First-principles data

compound; space group; system; functional; remark; result
L21 TiFe₂Sn; -; -; PBEsol+DMFT; -; "maximum long-time d-shell magnetic moment in the paramagnetic phase 0.140 Bohr magnetons; largest unscreened (instantaneous) d-shell local moment 1.677 Bohr magnetons; quasiparticle mass enhancement 1.498"
CaCoNiGe2; I-4m2; (100) surface, 5.9 Å film; PBEsol+DMFT; -; "maximum long-time d-shell magnetic moment in the paramagnetic phase 0.541 Bohr magnetons; largest unscreened (instantaneous) d-shell local moment 1.431 Bohr magnetons; quasiparticle mass enhancement 1.548"
CuPdP; P4/nmm; -; PBEsol+DMFT; -; "maximum long-time d-shell magnetic moment in the paramagnetic phase 0.030 Bohr magnetons; largest unscreened (instantaneous) d-shell local moment 0.776 Bohr magnetons; quasiparticle mass enhancement 1.028"
Co₃Al; Fm3̄m; -; PBEsol+DMFT; -; "maximum long-time d-shell magnetic moment in the paramagnetic phase 1.584 Bohr magnetons; largest unscreened (instantaneous) d-shell local moment 1.865 Bohr magnetons; quasiparticle mass enhancement 5.106"
LiCo₂Si; Fm3̄m; -; PBEsol+DMFT; -; "maximum long-time d-shell magnetic moment in the paramagnetic phase 0.110 Bohr magnetons; largest unscreened (instantaneous) d-shell local moment 1.332 Bohr magnetons; quasiparticle mass enhancement 1.375"
Zr₂OsCo; R3̄m; -3% equibiaxial strain in (110); PBEsol+DMFT; not the ground state; "maximum long-time d-shell magnetic moment in the paramagnetic phase 0.627 Bohr magnetons; largest unscreened (instantaneous) d-shell local moment 1.521 Bohr magnetons; quasiparticle mass enhancement 1.821"
MnFe₂Al₂In; I4/mmm; -; PBEsol+DMFT; -; "maximum long-time d-shell magnetic moment in the paramagnetic phase 2.838 Bohr magnetons; largest unscreened (instantaneous) d-shell local moment 3.162 Bohr magnetons"
Fe₃MnB₂; Fmm2; -; PBEsol+DMFT; -; "maximum long-time d-shell magnetic moment in the paramagnetic phase 1.531 Bohr magnetons; largest unscreened (instantaneous) d-shell local moment 2.439 Bohr magnetons; quasiparticle mass enhancement 2.535"
Y₄PdAu₂Zn; R3̄m; uniaxial strain ε = +1% along [112̄0]; PBEsol+DMFT; -; "maximum long-time d-shell magnetic moment in the paramagnetic phase 0.000 Bohr magnetons; largest unscreened (instantaneous) d-shell local moment 0.729 Bohr magnetons; quasiparticle mass enhancement 1.001"
W₃Co; Pm3̄n; -; PBEsol+DMFT; -; "maximum long-time d-shell magnetic moment in the paramagnetic phase 0.448 Bohr magnetons; largest unscreened (instantaneous) d-shell local moment 1.545 Bohr magnetons; quasiparticle mass enhancement 1.306"
Hf₄ZrTiN₄; P2/m; -; PBEsol+DMFT; -; "maximum long-time d-shell magnetic moment in the paramagnetic phase 0.052 Bohr magnetons; largest unscreened (instantaneous) d-shell local moment 1.410 Bohr magnetons; quasiparticle mass enhancement 1.037"
Ti2AlInN; P2/c; 2 + 2 superlattice; PBEsol+DMFT; -; "maximum long-time d-shell magnetic moment in the paramagnetic phase 0.120 Bohr magnetons; largest unscreened (instantaneous) d-shell local moment 1.559 Bohr magnetons; quasiparticle mass enhancement 1.158"
CoPt₇; Fm3̄m; -; PBEsol+DMFT; -; "maximum long-time d-shell magnetic moment in the paramagnetic phase 1.890 Bohr magnetons; largest unscreened (instantaneous) d-shell local moment 2.004 Bohr magnetons"
Sr₃VN₃; Cmcm; neutral N interstitial, 28 atoms/cell; PBEsol+DMFT; -; "maximum long-time d-shell magnetic moment in the paramagnetic phase 0.797 Bohr magnetons; largest unscreened (instantaneous) d-shell local moment 1.681 Bohr magnetons"
TiPdNiSi; F-43m; -; PBEsol+DMFT; -; "maximum long-time d-shell magnetic moment in the paramagnetic phase 0.131 Bohr magnetons; largest unscreened (instantaneous) d-shell local moment 1.596 Bohr magnetons; quasiparticle mass enhancement 1.230"
LaIrRhSb₂(100) surface; P4/nmm; slab thickness = 4.6 Å; PBEsol+DMFT; -; "maximum long-time d-shell magnetic moment in the paramagnetic phase 0.033 Bohr magnetons; largest unscreened (instantaneous) d-shell local moment 1.168 Bohr magnetons; quasiparticle mass enhancement 1.017"